Formula, Space group, Theory, Lightness in the CIE L*a*b* color space, CIELAB a*, b* coordinate in CIELAB colour space, C* (CIELAB color)
Ag8InZn2, "C2/m, #12", DFT-r2SCAN, 90, 4, 7, 8
Ag5Sc4Sr, "P4/mmm, #123", DFT-r2SCAN, 70, 5, 4, 6
Sr2Rh4AgSb3, P-4m2, DFT-r2SCAN, 76, 1, 3, 3
BaLa3Ru, "Pmmm, #47", DFT-r2SCAN, 77, 1, 1, 2